Computed values

DFT (PBEsol) run on NbTa₇C₄ (Pm, No. 6) finished: volume of the conventional unit cell = 163.3 Å³, number of formula units Z = 1
HSEsol run on Pd₂Ti₂GeSi (Pmc2₁, No. 26) finished: volume of the unit cell = 175.3 Å³, number of atoms in the cell = 12, volume per atom = 14.61 Å³
DFT (r2SCAN) run on N₂H₈PbBiTe₂F₃ (R3m, No. 160) finished: volume of the conventional unit cell (hexagonal axes, 51 atoms) = 800.2 Å³
r2SCAN+SOC run on Sn₃Ti₃Zr₂Hf (Amm2, No. 38) finished: cell volume V = 372.6 Å³, number of formula units Z = 2, volume per atom = 20.70 Å³
r2SCAN+D3(BJ) run on BiSbAlS4Cl (Cm) finished: conventional cell volume (Z = 2) = 355.7 Å³
SG4 run on AlAgTi (P6₃/mmc, No. 194) finished: conventional cell volume (6 atoms) = 97.08 Å³
DFT (PBEsol) run on Y2HfZrZn12 (P-6m2) finished: volume of the conventional unit cell (16 atoms) = 264.7 Å³
DFT (r2SCAN) run on Co₄MnTh (P-6m2, No. 187) finished: volume of the unit cell (6 atoms) = 88.32 Å³
DFT (r2SCAN) run on RuInO₄ (Pnc2, No. 30) finished: unit-cell volume = 139.1 Å³, number of atoms in the cell = 12
r2SCAN+D3(BJ) run on Ge₂CO₂ (I-4m2, No. 119) finished: volume of the unit cell (10 atoms) = 117.0 Å³
SevenNet-l3i5 (machine-learned potential) run on Co₂IrTi₃ (P-3m1, No. 164) finished: unit cell volume = 167.9 Å³, number of atoms in the cell = 12
DFT (r2SCAN) run on InFe₂Ti₃ (P4/mmm, No. 123) finished: volume of the unit cell (6 atoms) = 92.82 Å³